Calculated properties

When Ag4BC (P4/mmm) is calculated with mBEEF, the cell volume V is 87.37 Å³ and the number of formula units Z is 1.

We ran r2SCAN on Ba3Nb32VO56 (P1) and found that its unit cell volume is 1152 Å³ and its number of formula units Z is 1.

We ran PBEsol on WMoO6 (P2_1) and found that its cell volume is 220.8 Å³, its number of atoms in the cell is 16 and its volume per atom is 13.80 Å³.

We ran r2SCAN on FePt8 (I4/mmm) and found that its unit cell volume is 270.4 Å³, its number of atoms in the cell is 18 and its volume per atom is 15.02 Å³.

When BaCu4As2 (R-3m) is calculated with r2SCAN, the volume of the conventional unit cell (hexagonal axes) is 375.3 Å³ and the number of formula units Z is 3.

When InGa2AlSb4 (Cm) is calculated with SevenNet-l3i5 (machine-learned potential), the cell volume is 502.7 Å³ and the number of atoms in the cell is 16.

We ran PET-OMat-S (machine-learned potential) on SiSn (P6_3mc) and found that its volume of the conventional unit cell is 112.0 Å³ and its number of formula units Z is 2.

When HfPdAl (Amm2) is calculated with r2SCAN, the volume of the unit cell (24 atoms) is 404.2 Å³ and the volume per atom is 16.84 Å³.